First-principles data

Task: estimate the r2SCAN meta-GGA result for orthorhombic HfMn6Al6 in Imm2, No. 44.
Answer: rigidity modulus 84.9 GPa, E-modulus 199 GPa, lateral contraction ratio ν 0.17, calculated density 5.79 g/cm3, K 101 GPa and universal anisotropy 0.16

Q: What does r2SCAN meta-GGA give for La2MgIr3P4 in P-4m2?
A: The V_zz at the La nucleus is 2.85 ×10²¹ V/m², the η_Q(La) is 0.01, the absolute value of the nuclear quadrupole coupling constant of lanthanum is 14.2 MHz, the highest-frequency La NQR line is 3.04 MHz, the V_zz at the Mg nucleus is 0.14 ×10²¹ V/m² and the η_Q(Mg) is 0.00.

When Ni3S4 (Fd-3m) is measured, the formation enthalpy is -301.2 kJ/mol (298 K).
Task: estimate the r2SCAN-L result for spinel trinickel tetrasulfide.
Answer: heat of formation -0.47 eV atom⁻¹

Task: estimate the SevenNet-l3i5 (machine-learned potential) result for tetragonal CdCu8 in I4/mmm, No. 139.
Answer: atomic volume 12.9 Å³/atom

Task: estimate the rVV10 result for a 2D slab of monoclinic SnPtS2Se2 in Cm, No. 8 (1 layer thick).
Answer: energy of cleavage 0.41 J/m²

Q: What does r2SCAN meta-GGA give for rhombohedral Sc4CoPdCu2 in R-3m, No. 166?
A: The total magnetic moment per atom is 0.00 μB per atom.

Task: estimate the r2SCAN+rVV10 result for NpHICl in R3m.
Answer: nearest-neighbour Np–H distance 2.31 angstrom, nearest-neighbour Np–Cl distance 2.87 angstrom and nearest-neighbour H–I distance 3.14 angstrom

Q: What does r2SCAN meta-GGA give for tetragonal La2Rh2Cd in P4/mbm, No. 127?
A: The density of states at the Fermi level is 0.66 per eV per atom.

Task: estimate the r2SCAN meta-GGA result for orthorhombic TiV3Ru4 in Pmmm, No. 47.
Answer: unscreened Drude plasma energy 5.03 eV, lowest bare plasma energy over all polarisations 4.21 eV, lowest plasmon energy 10.91 eV, solar absorptance of an opaque sample 38 %, daylight transmittance of a 10 nm film 11 % and hyperbolic window width 0.00 eV

Task: estimate the r2SCAN meta-GGA result for the (101) surface of monoclinic Sm4TaN5 in C2/m, No. 12.
Answer: E_vac − E_F 1.72 eV

Task: estimate the r2SCAN meta-GGA result for trigonal La6Al2GeS14 in P3, No. 143.
Answer: computed smallest direct gap 2.61 eV

Task: estimate the r2SCAN+rVV10 result for monoclinic Er2HfS5 in C2/m, No. 12 (remark: 4f moments left out).
Answer: total magnetic moment per atom 0.00 μB per atom